First-principles data

## pyrite-type SiO2
PBEsol results
volume of the conventional unit cell (12 atoms): 88.35 Å³
volume per atom: 7.363 Å³

## Ba2CaRuO6 in Fm-3m, cubic
HSE06 results
remark: not the ground state
volume of the unit cell (40 atoms): 576.5 Å³